Crystal  Symmetry  Method  Result
lead hafnium titanium oxide Pb$_{2}$HfTiO$_{6}$  I4/m, #87  PBEsol  unit cell volume (20 atoms) 256.7 Å³
CsSbO$_{2}$  Pbcm, #57  r2SCAN  unit-cell volume 400.6 Å³; number of formula units Z 4
strontium lead selenide Sr$_{3}$PbSe$_{4}$  I4/mmm, #139  r2SCAN+rVV10  cell volume 481.1 Å³; number of formula units Z 2; volume per atom 30.07 Å³
Sc4Se5  P-1  r2SCAN+rVV10  volume of the conventional unit cell (Z = 2) 394.0 Å³; volume per atom 21.89 Å³